Calculated properties

cubic HfRuIrGa intermetallic [F4̄3m, #216]
functional: DFT-r2SCAN
number of electrons in occupied 4s states per Ga atom: 1.1
DOS-weighted average of E − EF over occupied Ga 4s states: -8.06 eV
number of electrons in occupied 4p states per Ga atom: 2.3
DOS-weighted average of E − EF over occupied Ga 4p states: -4.50 eV

CoIn2SnO6 [R3]
functional: r²SCAN+U
number of electrons in occupied 5s states per Sn atom: 0.7
centre of gravity of the occupied Sn 5s states with respect to the top of the valence band: -6.78 eV
number of electrons in occupied 5p states per Sn atom: 0.9
centre of gravity of the occupied Sn 5p states with respect to the top of the valence band: -4.21 eV
number of electrons in occupied 2p states per O atom: 5.0
centre of gravity of the occupied O 2p states with respect to the top of the valence band: -2.80 eV

tetragonal ordered LaMg₀.₅Zn₁.₅Cu₂ [P4̄m2, #115]
functional: DFT-r2SCAN
number of electrons in occupied 5d states per La atom: 2.6
DOS-weighted average of E − EF over occupied La 5d states: -2.12 eV
number of electrons in occupied 4f states per La atom: 0.2
DOS-weighted average of E − EF over occupied La 4f states: -1.58 eV
number of electrons in occupied 3d states per Cu atom: 9.8
DOS-weighted average of E − EF over occupied Cu 3d states: -3.15 eV

Ca2CoRu3B4 [P-4m2]
functional: DFT-r2SCAN
number of electrons in occupied 3d states per Co atom: 7.9
DOS-weighted average of E − EF over occupied Co 3d states: -1.84 eV
number of electrons in occupied 4d states per Ru atom: 7.4
DOS-weighted average of E − EF over occupied Ru 4d states: -3.03 eV
number of electrons in occupied 2p states per B atom: 2.4
DOS-weighted average of E − EF over occupied B 2p states: -3.48 eV

orthorhombic In₃PTe₃ [Pmn2₁, #31]
functional: r²SCAN+rVV10
number of electrons in occupied 5s states per In atom: 1.1
centre of gravity of the occupied In 5s states with respect to the top of the valence band: -6.73 eV
number of electrons in occupied 5p states per In atom: 1.7
number of electrons in occupied 3p states per P atom: 3.8
centre of gravity of the occupied P 3p states with respect to the top of the valence band: -3.73 eV
number of electrons in occupied 5s states per Te atom: 1.7

monoclinic lanthanum tantalum nitride (LaTaN₃) [C2/m, #12]
functional: DFT-r2SCAN
number of electrons in occupied 5d states per La atom: 1.4
centre of gravity of the occupied La 5d states with respect to the top of the valence band: -3.45 eV
number of electrons in occupied 4f states per La atom: 0.2
centre of gravity of the occupied La 4f states with respect to the top of the valence band: -2.36 eV
number of electrons in occupied 5d states per Ta atom: 2.7
centre of gravity of the occupied Ta 5d states with respect to the top of the valence band: -4.22 eV

monoclinic lithium thallium thorium telluride (Li₃TlTh₂Te₆) [C2/m, #12]
functional: r²SCAN+rVV10
number of electrons in occupied 6s states per Tl atom: 1.9
centre of gravity of the occupied Tl 6s states with respect to the top of the valence band: -4.55 eV
number of electrons in occupied 6p states per Tl atom: 1.2
number of electrons in occupied 6d states per Th atom: 2.4
number of electrons in occupied 5f states per Th atom: 0.6
centre of gravity of the occupied Th 5f states with respect to the top of the valence band: -1.96 eV

monoclinic barium nickel fluoride (Ba₂Ni₃F₁₀) [C2/m, #12]
functional: r²SCAN+U
number of electrons in occupied 5p states per Ba atom: 6.0
centre of gravity of the occupied Ba 5p states with respect to the top of the valence band: -9.79 eV
number of electrons in occupied 3d states per Ni atom: 8.1
centre of gravity of the occupied Ni 3d states with respect to the top of the valence band: -1.66 eV
number of electrons in occupied 2p states per F atom: 5.8
centre of gravity of the occupied F 2p states with respect to the top of the valence band: -2.84 eV